Simulation summary

Q: What does PET-OMat-S (machine-learned potential) give for a substitutional Bi impurity at the Sc site in LuSc2F9 [Cmmm] (1 in 4)?
A: The energy of substitution is 6.49 eV.

Q: What does PET-MAD-S 1.6 (machine-learned potential) give for CdZnS2 [P3m1]?
A: The atomic volume is 22.4 Å3/atom.

Q: What does DFT (r2SCAN) give for Pd (palladium) (at 6 GPa)?
A: The EPC constant λ is 0.368 and the electron MFP at 300 K is 8.514 nm.

Q: What does DFT (PBEsol) give for Sc2InN3 [I4/mmm]?
A: The D_calc is 5.871 g/cm3, the average nearest-neighbor distance is 2.213 Å, the a-axis lattice constant is 3.196 Å, the cell length c is 13.67 Å and the mean bond length between the In site and its 6 nearest neighbours is 2.289 Å.

Task: estimate the DFT (r2SCAN) result for CoRu2Ga3Ge2 [P-1].
Answer: D_calc 8.82 g/cm3, ΔE vs. competing phases 45 meV/atom and energy of cohesion 4.48 eV per atom

Q: What does r²SCAN+rVV10, for the best-conducting or the mean polarisation give for HgTaS2 [Pmc2_1] (wavelength: 1200, thickness: 10)?
A: The lowest plasmon resonance energy (max-conductivity or avg. polarization) is 2.07 eV.

Task: estimate the r²SCAN+rVV10 result for C8N4S2 [Imm2].
Answer: atomic volume 17.5 Å3/atom

Task: estimate the DFT (PBEsol) result for SrMg2As2 [I4/mmm].
Answer: heat of formation -0.85 eV per atom